DFT results

Tb2NiIr [P21/m] was studied in r2SCAN, where its plasma energy ħω_p (r2SCAN) equals 3.67 eV, its r2SCAN resistivity of a square wire of width 8 nm at 300 K equals 39.6 micro-ohm cm, its phonon-limited resistivity at 77 K from the Ziman formula (r2SCAN) equals 5.43 micro-ohm cm, its Drude relaxation time at 300 K (r2SCAN) equals 13.8 fs, its temperature coefficient of resistivity (TCR) due to electron-phonon scattering at 300 K, calculated with r2SCAN equals 0.345 % per K and its maximum-to-minimum directional resistivity ratio equals 1.66.